| Crystal | Symmetry | Functional | Remark | Result |
|---|---|---|---|---|
| tetragonal YbNiBN | P4/nmm | r²SCAN | - | unit cell volume (Z = 2) 88.88 Å³; volume per atom 11.11 Å³ |
| cubic Mg$_{3}$CdS$_{4}$ | P$\bar{4}$3m | SevenNet-l3i5 (machine-learned potential) | - | unit cell volume 190.4 Å³; number of formula units Z 1 |
| tetragonal SnZn$_{3}$S$_{4}$ | P4/mmm | PET-OMat-S (machine-learned potential) | - | unit cell volume (Z = 1) 150.7 Å³ |
| trigonal TaNb$_{2}$WCo$_{8}$ | P3m1 | GGA-PBEsol | - | unit cell volume (Z = 1) 144.8 Å³; volume per atom 12.07 Å³ |
| orthorhombic IrCu$_{2}$Al$_{3}$ | Fmm2 | r²SCAN | - | unit cell volume (Z = 4) 328.6 Å³ |
| cubic MgHfPtCu | F$\bar{4}$3m | r²SCAN | - | unit cell volume (16 atoms) 262.1 Å³ |
| orthorhombic PdNiSi$_{2}$ | Pmm2 | r²SCAN | - | unit cell volume (4 atoms) 51.33 Å³ |
| hexagonal Ca$_{3}$La$_{2}$Sb$_{3}$As | P6$_{3}$/mcm | r²SCAN | - | unit cell volume (Z = 2) 574.0 Å³ |
| orthorhombic SrPd$_{2}$Ga$_{5}$ | Immm | r²SCAN | - | unit cell volume 300.5 Å³; number of atoms in the cell 16 |
| orthorhombic Fe$_{2}$RhCu | Cmmm | r²SCAN | - | unit cell volume 101.4 Å³; number of atoms in the cell 8 |
| YSc2Ge | I-4 | r²SCAN | - | unit cell volume (32 atoms) 769.9 Å³ |
| cubic lithium hexafluoroarsenate | Fm$\bar{3}$m | GGA-PBE | - | unit cell volume 452.8 Å³; number of formula units Z 4 |
| orthorhombic TaW$_{3}$CN$_{3}$ | Pmm2 | HSE | - | unit cell volume (Z = 1) 81.94 Å³ |
| tetragonal MnFeAl | P4/nmm | HSE | doubtful | unit cell volume 86.95 Å³; number of formula units Z 2 |
| monoclinic Ga$_{4}$N$_{2}$PSb | Cm | r2SCAN+rVV10 | - | unit cell volume 276.4 Å³; number of atoms in the cell 16; volume per atom 17.27 Å³ |
| Cs10AgAuO4Te2 | I4/mmm | GGA-PBEsol | - | unit cell volume 1359 Å³; number of atoms in the cell 36 |
| monoclinic GeCSi$_{10}$ | Cm | PET-MAD-S 1.6 (machine-learned potential) | - | unit cell volume (24 atoms) 446.3 Å³ |
| hexagonal BaSb | P6$_{3}$/mmc | r²SCAN | - | unit cell volume (Z = 2) 171.6 Å³ |
| GaNbO4 | C2/m | r²SCAN | - | unit cell volume (24 atoms) 298.7 Å³; volume per atom 12.44 Å³ |
| monoclinic Li$_{6}$O$_{2}$(O$_{2}$) | C2/m | r²SCAN | - | unit cell volume 332.4 Å³; number of formula units Z 4 |
| rhombohedral potassium dithioferrate | R$\bar{3}$c | r²SCAN | - | unit cell volume (hexagonal axes) 1212 Å³; number of formula units Z 12 |
| monoclinic Pb$_{4}$La$_{2}$SnTe$_{9}$ | C2/m | r2SCAN+rVV10 | - | unit cell volume (Z = 2) 1156 Å³ |
| monoclinic Co$_{4}$HfZrSi$_{4}$ | C2/m | SevenNet-0 (machine-learned potential) | - | unit cell volume (20 atoms) 269.7 Å³; volume per atom 13.49 Å³ |
| GaAl2B2N5 | Cm | PET-MAD-S 1.6 (machine-learned potential) | - | unit cell volume (20 atoms) 172.3 Å³; volume per atom 8.613 Å³ |
| Sc3SeO2 | Immm | GGA-PBEsol | - | unit cell volume (Z = 2) 167.2 Å³ |
| Li2Fe3B2 | Pbam | GGA-PBE | - | unit cell volume (Z = 2) 131.7 Å³; volume per atom 9.410 Å³ |
| tetragonal LiAgMoO$_{4}$ | I$\bar{4}$ | SevenNet-0 (machine-learned potential) | - | unit cell volume 232.7 Å³; number of atoms in the cell 14 |
| monoclinic CdTcO$_{4}$Br | C2/m | r²SCAN | - | unit cell volume 593.3 Å³; number of formula units Z 4 |
| orthorhombic Sc$_{2}$MgRh$_{2}$ | Immm | r²SCAN | - | unit cell volume (Z = 2) 180.9 Å³ |
| trigonal lithium thiogallate | P3m1 | GGA-PBEsol | - | unit cell volume 78.65 Å³; number of atoms in the cell 4 |
| orthorhombic Hg$_{3}$SSe$_{2}$ | Cmc2$_{1}$ | Stillinger-Weber (force field) | - | unit cell volume 650.2 Å³; number of atoms in the cell 24 |
| orthorhombic W$_{2}$Mo$_{2}$CH$_{2}$ | Pbam | r²SCAN | - | unit cell volume 144.2 Å³; number of atoms in the cell 14 |